First-principles data

We ran DFT-HSE06 on CrF5In2 in C2/m, no. 12 and found that its computed band gap is 2.53 eV.
When CdZn3Ge2O8 in R-3m (on the lattice of CdZn3Sn2O8) is calculated with DFT-r2SCAN, the computed band gap is 1.22 eV.